* calcium magnesium arsenide CaMg$_{2}$As$_{2}$ (space group P-3m1, #164): DFT-PBEsol lowest Γ-point phonon frequency excluding acoustic modes (imaginary reported as negative) 110.7 cm-1, ε$_{∞}$ (isotropic average) 9.152, directionally averaged lattice thermal conductivity κ$_{L}$ at 300 K 5.790 W m-1 K-1, basal-plane (⊥ c) lattice thermal conductivity at T = 300 K 6.035 W m-1 K-1, c-axis component of the lattice thermal conductivity tensor at 300 K 5.298 W m-1 K-1, Tr(κ$_{L}$)/3 at 300 K with zero isotopic mass variance 5.856 W m-1 K-1
* CsRb3Pd2C4 (space group Cm): PET-OMAD-S (machine-learned potential) Voigt–Reuss–Hill shear modulus 13.24 GPa, Hill-averaged Young's modulus 35.07 GPa, highest phonon frequency at q = 0 for the cell used in the calculation 1812 cm-1, excess enthalpy over a mechanical mixture of P-3m1 Rb$_{2}$PdC$_{2}$ and P-3m1 Cs$_{2}$PdC$_{2}$ 2.326 meV per atom, Hill-averaged Poisson ratio 0.324, speed of sound (longitudinal, polycrystalline) 3.527 km/s
* InBSb$_{2}$ (space group P-4m2, #115): PET-OMAD-S (machine-learned potential) formation energy per atom 0.36 eV per atom
* Nb2RuP3 (space group R32): DFT-r2SCAN formation energy per atom -0.84 eV per atom
* PdTeI (space group P4$_{2}$/mmc, #131): r2SCAN+rVV10 bulk elastic modulus 33 GPa
* iron molybdenum oxide Fe$_{2}$MoO$_{4}$ (space group Imm2, #44): DFT-r2SCAN maximum magnetic moment on an individual atom 3.50 μ_B, saturation magnetic polarisation J$_{s}$ 0.00 T, lowest energy among non-FM spin configurations, referenced to FM -65 meV per magnetic atom [observed: Fe2MoO4 (inverse spinel, Fd-3m): saturation moment per atom 0.0257 μB (0 K)]
* hexagonal diamond Si (space group P63/mmc): SCC-DFTB (tight binding) direction-averaged hole mass m$_{h}$ (harmonic mean) 0.209 m_0 [observed: Si (Fd-3m): hole mass 0.54 m_e]
* magnesium zinc telluride MgZnTe$_{2}$ (space group P-4m2, #115), -1.5% biaxial strain in the (001) plane: RPBE computed direct gap E$_{g}$,dir 1.792 eV